Simulation summary

K1 Sb1 Sn1 (R3m), temperature: 600, bands: hse06, carriers: electrons, doping: 19
functional: strained cells' levels (r²SCAN, without spin-orbit coupling)
deformation potential constant E1 for electrons: 2.1 eV

CaGeSiO5 (C2/c)
functional: DFT-r2SCAN
electronic dielectric constant: 3.27
ionic dielectric constant: 7.36
n: 1.81
linear birefringence: 0.045
below-gap reflectance: 0.083
αe: 8.89 Å³ per formula unit

Ag3 Nb1 S4 (P-43m)
functional: DFT-r2SCAN
G: 11 GPa
tensile modulus: 30 GPa

Bi1 Co4 In4 Sb3 (P-43m)
functional: DFT-PBEsol
lowest q = 0 optical phonon frequency ν_opt (minus sign if imaginary): 60.39 1/cm

Sr2Pt4Zn3Ga (P-4m2)
functional: DFT-r2SCAN
average Bader volume of Sr: 17.8 Å³
average Bader volume of Pt: 25.6 Å³
average Bader volume of Zn: 13.9 Å³
average Bader volume of Ga: 15.1 Å³

Ag2 Au1 Cu1 F6 (P-1)
functional: DFT-r2SCAN
C45: 1.7 GPa
C46: -5.4 GPa
C56: 5.5 GPa

S1 Zr1 (P4/nmm), (110) plane strained biaxially by +1.6%, remaining dimensions unchanged
functional: HSE12s
average DOS within approximately ±0.2 eV of the Fermi level: 0.581 states/eV per atom

Nd1 P2 S7 Tl1 (P21/c)
functional: r²SCAN+rVV10 shifted to the HSE06 gap
refractive index n (λ → ∞): 2.40
electronic dielectric constant: 5.76
index of refraction n for 589 nm light: 2.52
optical birefringence (λ → ∞): 0.061
birefringence at 589 nm: 0.077
Abbe number: 15